Computed values

Task: estimate the r2SCAN result for the (100) surface of AgP2 [P21/c].
Answer: VBM depth below vacuum 4.06 eV

Task: estimate the r²SCAN+rVV10 result for the (0001) face of ordered W0.75Mo0.25SeS [P-6m2, No. 187] (outermost layer Se, subsurface W, from the bulk band edges).
Answer: VBM depth below vacuum 5.17 eV

Q: What does r2SCAN give for the (102) face of RuGdO4 [P-1, No. 2]?
A: The VBM depth below vacuum is 5.76 eV.

Q: What does r2SCAN give for the (100) face of mullite-type Al4Bi2O9 (outermost layer Bi, subsurface AlO2, from the bulk band edges)?
A: The VBM depth below vacuum is 5.09 eV.

Q: What does HSE06 give for the (001) face of In5Ba2P5 [Pnma, No. 62] (outermost layer P, subsurface In, from the bulk band edges)?
A: The VBM depth below vacuum is 4.72 eV.

Task: estimate the r²SCAN+rVV10 result for the (001) surface of CaSc2O4 [Pnma].
Answer: VBM depth below vacuum 6.01 eV

Q: What does HSE06 give for the (11-1) face of Ba3Se4I2 [C2/c, No. 15] (outermost layer I, subsurface Ba, from the bulk band edges)?
A: The VBM depth below vacuum is 5.26 eV.

Q: What does r2SCAN give for the (10-11) face of Ir2SrP2 [P3221, No. 154] (outermost layer P, subsurface Ir, from the bulk band edges)?
A: The VBM depth below vacuum is 4.21 eV.

Q: What does r²SCAN+rVV10 give for the (20-1) surface of Cu2CdGeTeSe3 [Cm] (ending in Ge over CdSe2, from the bulk band edges)?
A: The VBM depth below vacuum is 5.10 eV.

Q: What does HSE06 give for the (11-20) surface of Sc3AlO6 [R-3] (ending in half a plane of Sc over O, from the bulk band edges)?
A: The VBM depth below vacuum is 5.13 eV.

Task: estimate the r2SCAN result for the (010) face of Be2Rb2Si2O7 [Pnn2, No. 34] (outermost layer Rb2O, subsurface Si, from the bulk band edges).
Answer: VBM depth below vacuum 4.74 eV

Q: What does HSE06 give for the (001) face of SnPb3Te4 [P4/mmm, No. 123] (outermost layer PbTe, subsurface PbTe and PbTe, from the bulk band edges)?
A: The VBM depth below vacuum is 4.24 eV.

Q: What does r2SCAN give for the (010) surface of Cd3Se2Te [Imm2] (6.6 Å film)?
A: The VBM depth below vacuum is 5.51 eV.

Q: What does r2SCAN give for the (10-1) face of Ga2La2PbBaO8 [P21, No. 4]?
A: The VBM depth below vacuum is 5.44 eV.

Task: estimate the r2SCAN result for the (111) face of BiCa2O4 [Fd-3m, No. 227] (outermost layer half a plane of Ca, subsurface Bi, from the bulk band edges).
Answer: VBM depth below vacuum 3.47 eV

Q: What does r2SCAN give for the (010) face of LuBO3 (lutetium borate) [C2/c, No. 15]?
A: The VBM depth below vacuum is 6.44 eV.

Task: estimate the HSE06 result for the (010) face of Al(OH)2I·2H2O [C2/c, No. 15] (outermost layer 2 H, subsurface 2 O, from the bulk band edges).
Answer: VBM depth below vacuum 6.86 eV

Q: What does r²SCAN+U give for the (010) face of Mn2CaO4 [Pbcm, No. 57] (outermost layer 2 O, subsurface 2 Mn, from the bulk band edges)?
A: The VBM depth below vacuum is 6.94 eV.

Task: estimate the HSE06 result for the (010) face of Pd2Se3 [Cmcm, No. 63] (outermost layer 2 Se, subsurface Se, from the bulk band edges).
Answer: VBM depth below vacuum 5.45 eV

Q: What does r2SCAN give for the (001) face of MnSrGe [P4/nmm, No. 129] (outermost layer Sr, subsurface Ge, from the bulk band edges)?
A: The VBM depth below vacuum is 2.04 eV.

Q: What does r2SCAN give for the (312) face of BiLa2O2 [Cmcm, No. 63]?
A: The VBM depth below vacuum is 3.15 eV.

Q: What does HSE06 give for the (011) face of V2O3 (vanadium sesquioxide) [Iba2, No. 45] (outermost layer VO2, subsurface V2O2, from the bulk band edges)?
A: The VBM depth below vacuum is 5.13 eV.

Task: estimate the r2SCAN result for the (001) face of PbFCl-type NdSF (outermost layer S, subsurface Nd, from the bulk band edges) (remark: 4f levels left out).
Answer: VBM depth below vacuum 6.71 eV

Q: What does HSE06 give for the (11-20) face of HgK6Se4 [P63mc, No. 186] (outermost layer K, subsurface KSe, from the bulk band edges)?
A: The VBM depth below vacuum is 3.39 eV.

Q: What does r2SCAN give for a sheet of Mo2SSe2Te (remark: doubtful)?
A: The VBM depth below vacuum is 5.09 eV.

Task: estimate the r²SCAN+U result for the (001) face of W2Mg4O9 [C2/c, No. 15] (outermost layer Mg, subsurface 3 O, from the bulk band edges).
Answer: VBM depth below vacuum 3.24 eV

Q: What does HSE06 give for the (0001) face of SiP2O7 (silicon pyrophosphate) [P63/m, No. 176] (outermost layer half a plane of Si, subsurface 3 O, from the bulk band edges)?
A: The VBM depth below vacuum is 11.04 eV.

Q: What does r²SCAN+rVV10 give for the (001) face of ordered CdTe0.25Se0.25S0.5 [I-42m, No. 121] (outermost layer half a plane of Cd, subsurface TeSe, from the bulk band edges)?
A: The VBM depth below vacuum is 5.50 eV.

Q: What does LDA give for the (111) face of Cs2PoI6 [Fm-3m, No. 225] (13.5 Å thick)?
A: The VBM depth below vacuum is 6.10 eV.

Q: What does r²SCAN+U give for the (110) face of Mn3Co2O8 [Pmn21, No. 31] (outermost layer O, subsurface Mn (out of MnO), O (out of MnO2), MnO (out of MnO2), O (out of MnO), O and MnO, from the bulk band edges)?
A: The VBM depth below vacuum is 6.63 eV.

Task: estimate the HSE06 result for the (110) face of ordered Mg0.25Zn0.75F2 [Cm, No. 8] (outermost layer F, subsurface F and Mg, from the bulk band edges).
Answer: VBM depth below vacuum 9.52 eV

Q: What does r2SCAN give for the (110) face of CaGeAs2 [I-42d, No. 122]?
A: The VBM depth below vacuum is 4.18 eV.